DFT results

| formula | symmetry | case | method | result |
|---|---|---|---|---|
| CH7F5N4Zr | Pnma | - | r²SCAN+rVV10 | pressure coefficient of the band gap dE_g/dP -59.4 meV/GPa; calculated V(dE_g/dV) 1.56 eV; calculated volume deformation potential of the minimum direct band gap 1.33 eV; hydrostatic bulk modulus 26.3 GPa |
| NaSrP | P-62m | holes | HSE06 + SOC | (PF/τ)_max (300 K) 10 ×10¹⁰ W/(m K² s); (PF/τ)_max (600 K) 29 ×10¹⁰ W/(m K² s); (PF/τ)_max (900 K) 45 ×10¹⁰ W/(m K² s) |